DFT results

When Co1 Fe6 Rh5 in Immm is calculated with r2SCAN + SOC, the MAE/V is 0.036 MJ/m³, the E_MCA is 0.0051 meV per magnetic atom and the spin magnetization μ₀M is 1.98 T.